Calculated properties

Ce2MgSi2 (space group P4/mbm); r²SCAN; net spin moment 0.20 μ_B/atom
C6H2I2N2O (space group P212121); rVV10 (remark: doubtful); electron band mass 4.69 m0